[r2SCAN+rVV10] Ag2ZnSiS4 in Pc: calculated smallest valence-to-conduction band separation at the same k-point = 2.35 eV; vs experiment: band gap 3.28 eV (monoclinic, direct)
[DFT (r2SCAN)] ScFeAl2 in Cmcm: bulk modulus = 97 GPa
[DFT (r2SCAN)] marcasite-type RuAs2 in Pnnm, (101) surface, ending in As over Ru, from the bulk band edges: surface IP = 4.99 eV
[DFT (PBEsol)] Ga4NP2As in Pmm2, on the lattice of Al4NP2As: electron effective mass m* = 0.07 m0
[r2SCAN+rVV10] C14H12CuN6NiO2 in C2/c: 3d orbital population per Cu atom (occupied states) = 9.2, mean energy of the filled copper 3d states measured from the valence band edge = -2.27 eV, 3d orbital population per Ni atom (occupied states) = 8.6, mean energy of the filled nickel 3d states measured from the valence band edge = -1.61 eV, 2p orbital population per C atom (occupied states) = 2.7, mean energy of the filled carbon 2p states measured from the valence band edge = -4.80 eV
[DFT (r2SCAN)] MnFeIr2Co2Pb2 in P-4m2: mass per unit volume = 13.73 g/cc, mean nearest-neighbor separation = 2.708 angstrom, length of lattice vector a = 4.443 angstrom, c lattice constant = 6.292 angstrom, ⟨d⟩ from the Pb site to its 8 NNs = 2.722 angstrom
[r2SCAN+D3(BJ)] C10H12Cl2AgN4O2 in P-1, at 3 GPa: average volume per atom = 9.1 Å^3/atom
[r2SCAN+rVV10] SiO2 (100) [I-42d]/AlGaAs2 (100) [P-4m2] [zincblende (110)]: minimum atom–atom distance between film and substrate = 1.73 angstrom
[r2SCAN+U+rVV10] MnPdO4 in C2/m, at 600 K: cubic anharmonic force as a percentage of the harmonic force at classical thermal displacements = 19, four-phonon share of heat-carrying phonon scattering in per cent = 8, coherence contribution to lattice thermal conductivity in percent = 1
[DFT (r2SCAN)] Au2Ga in Cmc21: formation enthalpy = -0.14 eV per atom
[DFT (r2SCAN)] Ca4MgZn in P4/mmm: shear modulus = 16.1 GPa, modulus of elasticity in tension = 39.7 GPa, Poisson's ratio (μ) = 0.23, mass per unit volume = 2.11 g/cc, modulus of hydrostatic compression = 24.5 GPa, universal anisotropic index = 0.59
[sX-LDA] TiSnSe4O12 in P-1: calculated E_gap = 4.03 eV
[DFT (r2SCAN)] YGe3N5 in P21/c: formation enthalpy = -0.58 eV per atom
[r2SCAN+SOC] NaCaTaS4 in P21/m: valence-band spin splitting = 0.00 meV, linear spin-splitting coefficient for holes = 0.00 eV Å, energy separation of the spin-split conduction bands = 0.00 meV, spin-splitting strength α in the conduction band = 0.00 eV Å
[r2SCAN+rVV10] TiN (100) [Fm-3m]/FePd (001) [P4/mmm]: interfacial work of separation = 2.50 J/m^2, minimum atom–atom distance between film and substrate = 1.96 angstrom, V_CPD = -1.64 eV
[r2SCAN+rVV10] (HfO2)0.5(WO3)0.27(BaO)0.23 glass (remark: a learned potential made the glass; this method failed its lab check; its conductivities tend to be low): 100 K thermal conductivity by the Allen-Feldman (AF) method = 0.300 W/(m K), 150 K thermal conductivity by the Allen-Feldman (AF) method = 0.380 W/(m K), 200 K thermal conductivity by the Allen-Feldman (AF) method = 0.439 W/(m K), 250 K thermal conductivity by the Allen-Feldman (AF) method = 0.483 W/(m K), 400 K thermal conductivity by the Allen-Feldman (AF) method = 0.556 W/(m K), 500 K thermal conductivity by the Allen-Feldman (AF) method = 0.580 W/(m K)
[r2SCAN+U] MnP4O11 in P21/c: shear modulus = 26 GPa, modulus of elasticity in tension = 64 GPa
[DFT (r2SCAN)] La6PdGe2 in P-62m: ⟨q_Bader⟩(La) = 0.96 e, ⟨q_Bader⟩(Pd) = -1.96 e, ⟨q_Bader⟩(Ge) = -1.89 e
[r2SCAN+rVV10] Ge9As24Sb21Se46 glass (at.%) (remark: a learned potential made the glass): electronic dielectric constant = 10.4, ε(0) = 18.4
[PET-OMAD-S+D3(BJ) (machine-learned potential)] Cu2GaBS4 in I-4, +1.5% uniaxial strain along [100]: lowest optical phonon frequency at Γ (imaginary shown as negative) = 80.57 1/cm
[r2SCAN+rVV10] C2H10N12O in P-1: H–N nearest-neighbor distance = 1.02 angstrom, O–N nearest-neighbor distance = 1.30 angstrom, closest N–N contact distance = 1.31 angstrom, C–N nearest-neighbor distance = 1.33 angstrom
[DFT (PBEsol)] CsRbBr2I4 in R-3m (remark: without LO-TO splitting): highest Γ-point phonon frequency = 168 1/cm
[hybrid DFT (HSE06)] Cs2UCl2F4 in C2/m: calculated E_gap = 3.76 eV
[DFT (r2SCAN)] SnSi9 in Cc: mass per unit volume = 2.89 g/cc, decomposition energy ΔE_d (compound minus competing phases) = 49 meV atom⁻¹, crystal binding energy relative to isolated atoms = 4.48 eV per atom